Simulation summary

We ran r2SCAN meta-GGA on CaBe2Ge2-type GdIr2Si2 and found that its size of the spin moment per gadolinium atom with spin-orbit interaction included is 7.05 Bohr magnetons. When NiPd6Pt2 [C2/m] is calculated with r2SCAN meta-GGA, the size of the spin moment per nickel atom with spin-orbit interaction included is 1.24 Bohr magnetons, the size of the spin moment per palladium atom with spin-orbit interaction included is 0.24 Bohr magnetons, the size of the spin moment per platinum atom with spin-orbit interaction included is 0.22 Bohr magnetons and the net spin moment μS from a spin-orbit calculation is 2.98 μB per formula unit. When Ba3LaRuIrO9 [P6_3mc] is calculated with r2SCAN meta-GGA, the size of the spin moment per ruthenium atom with spin-orbit interaction included is 1.16 Bohr magnetons. When LaGdSi2I2 [P3m1] is calculated with r2SCAN+rVV10, the size of the spin moment per gadolinium atom with spin-orbit interaction included is 7.05 Bohr magnetons.